With HSE06 fit to orders, we obtain for Co2FeSbO6 (space group R3) (transition: Curie) a mean-field Curie temperature by the fit to orders in HSE06 of 242 K, a Curie-Weiss temperature by the fit to orders in HSE06 of -150 K, a magnon bandwidth by the fit to orders in HSE06 of 42 meV and a spin-wave stiffness by the fit to orders in HSE06 of 99 meV Å².